First-principles data

Compound; Theory; Result
bcc iron; r²SCAN; unit-cell volume (2 atoms) 23.55 Å³
cubic double perovskite Pb2ScSbO6; SevenNet-l3i5 (machine-learned potential); "unit-cell volume 548.3 Å³; number of formula units Z 4; volume per atom 13.71 Å³"